{"formula": "BiAlO3", "sg": "#148", "xc": "HSE06+D3(BJ)", "unit-cell volume (hexagonal axes) [Å³]": 406.8, "number of atoms in the cell": 30}
{"formula": "MgCdSn2Sb4", "sg": "#82", "xc": "r²SCAN", "conventional cell volume (48 atoms) [Å³]": 1674, "volume per atom [Å³]": 34.87}
{"formula": "matlockite (PbFCl)", "xc": "r2SCAN+SOC", "unit cell volume (6 atoms) [Å³]": 122.3}
{"formula": "Au5Zn", "sg": "C2/m", "xc": "r²SCAN", "conventional cell volume (48 atoms) [Å³]": 812.6, "volume per atom [Å³]": 16.93}
{"formula": "Li2CaI4", "sg": "#12", "xc": "PET-OMat-S (machine-learned potential)", "unit cell volume (14 atoms) [Å³]": 530.8, "volume per atom [Å³]": 37.91}
{"formula": "MgTiCdGa", "sg": "#47", "xc": "LDA", "cell volume [Å³]": 67.59, "number of formula units Z": 1, "volume per atom [Å³]": 16.90}
{"formula": "niobium carbide", "sg": "#194", "xc": "SCAN", "cell volume [Å³]": 45.49, "number of formula units Z": 2, "volume per atom [Å³]": 11.37}
{"formula": "TaNi2Pd", "sg": "#99", "xc": "r²SCAN", "unit cell volume (Z = 6) [Å³]": 314.9}
{"formula": "LaPd2Si2", "sg": "#139", "xc": "LAK", "cell volume (10 atoms) [Å³]": 189.5, "volume per atom [Å³]": 18.95}
{"formula": "ZrAgSn", "sg": "#216", "xc": "rev-vdW-DF2", "unit-cell volume [Å³]": 272.3, "number of atoms in the cell": 12}
{"formula": "TaMoB4", "sg": "#47", "xc": "LDA", "unit cell volume [Å³]": 52.31, "number of formula units Z": 1, "volume per atom [Å³]": 8.719}
{"formula": "Mg2Zn", "sg": "#72", "xc": "r²SCAN", "unit cell volume (Z = 4) [Å³]": 231.4, "volume per atom [Å³]": 19.28}
{"formula": "TcSO6F", "sg": "#14", "xc": "r2SCAN+rVV10", "unit cell volume (Z = 4) [Å³]": 472.3}
{"formula": "TiAg2Zn", "sg": "#139", "xc": "PET-OMAD-S (machine-learned potential)", "cell volume V [Å³]": 125.5, "number of atoms in the cell": 8, "volume per atom [Å³]": 15.69}
{"formula": "NbMo4Pt2Al", "sg": "#115", "xc": "r²SCAN", "unit cell volume [Å³]": 125.5, "number of formula units Z": 1, "volume per atom [Å³]": 15.69}
{"formula": "Pd2In3", "sg": "#164", "xc": "GGA-PBE", "volume of the unit cell (Z = 1) [Å³]": 103.4, "volume per atom [Å³]": 20.68}
{"formula": "NaNbSe2", "sg": "#194", "xc": "GGA-PBEsol", "cell volume V [Å³]": 162.1, "number of formula units Z": 2, "volume per atom [Å³]": 20.26}
{"formula": "ScFeCo2", "sg": "#166", "xc": "r²SCAN", "volume of the conventional unit cell (hexagonal axes) [Å³]": 489.2, "number of formula units Z": 9, "volume per atom [Å³]": 13.59}
{"formula": "Li2IrTl", "sg": "Fm-3m", "xc": "r²SCAN", "volume of the conventional unit cell [Å³]": 231.2, "number of atoms in the cell": 16, "volume per atom [Å³]": 14.45}
{"formula": "YRu2Cd3", "sg": "#191", "xc": "r2SCAN+D3(BJ)", "conventional cell volume [Å³]": 117.4, "number of formula units Z": 1, "volume per atom [Å³]": 19.57}
{"formula": "TiGeSi2O8", "sg": "Immm", "xc": "GGA-PBEsol", "cell volume V (Z = 2) [Å³]": 213.2}
{"formula": "PbSn3O8", "sg": "#65", "xc": "GGA-PBE", "unit cell volume (24 atoms) [Å³]": 314.3}
{"formula": "Ba2BiScO6", "sg": "#225", "xc": "r²SCAN", "volume of the conventional unit cell (Z = 4) [Å³]": 589.2, "volume per atom [Å³]": 14.73}
{"formula": "Mg2HgBeTe4", "sg": "#156", "xc": "SevenNet-0 (machine-learned potential)", "volume of the conventional unit cell [Å³]": 254.7, "number of atoms in the cell": 8, "volume per atom [Å³]": 31.83}